Computed values

When La2Co in Pnnm is calculated with PBE, the cell volume (Z = 2) is 182.2 Å³.
When Co2P in Pnma is calculated with r²SCAN, the volume of the conventional unit cell (12 atoms) is 127.6 Å³.
When Mg5P4Sr in P-3m1 is calculated with rMS-RPBEl, the unit cell volume (10 atoms) is 218.6 Å³ and the volume per atom is 21.86 Å³.
When Hf2Li2O9Ti2 in P-3c1 is calculated with r²SCAN, the unit-cell volume is 340.8 Å³, the number of formula units Z is 2 and the volume per atom is 11.36 Å³.
We ran PET-OMAD-S (machine-learned potential) on Pb2CGe in R3m and found that its conventional cell volume (hexagonal axes) is 295.1 Å³ and its number of atoms in the cell is 12.
We ran r²SCAN+rVV10 on As3Ga4Sb in P-43m and found that its cell volume is 191.5 Å³ and its number of formula units Z is 1.
When Bi2Ca2CsRb in P4mm is calculated with TPSS, the volume of the conventional unit cell (6 atoms) is 270.8 Å³ and the volume per atom is 45.13 Å³.
We ran PET-OMat-S (machine-learned potential) on Ca3Cu2FeO6 in C2/m and found that its cell volume V (Z = 2) is 292.6 Å³ and its volume per atom is 12.19 Å³.
When Nb2Ni3Ta in Pmma is calculated with PBE, the unit cell volume (12 atoms) is 172.4 Å³.
When AuBiO6Sc2 in C2/m is calculated with r²SCAN+rVV10, the cell volume V (Z = 4) is 523.6 Å³.
When RhSiTh in I41md is calculated with r²SCAN, the unit-cell volume (Z = 4) is 250.1 Å³.
When Nb2S8TiV in P-3m1 is calculated with rVV10, the volume of the unit cell (Z = 1) is 232.0 Å³ and the volume per atom is 19.34 Å³.
When FeMoN2 in P63/mmc is calculated with r²SCAN, the unit cell volume is 77.68 Å³ and the number of atoms in the cell is 8.
We ran r²SCAN on RbKBa2Ti2Nb2O12 in Pm and found that its unit cell volume is 263.6 Å³ and its number of atoms in the cell is 20.
When delafossite AgAlO2 in R-3m is calculated with r²SCAN, the cell volume (hexagonal axes) is 132.4 Å³ and the number of atoms in the cell is 12.
When AlPt4Sc2Si in Amm2 is calculated with r²SCAN, the unit cell volume (16 atoms) is 257.8 Å³ and the volume per atom is 16.11 Å³.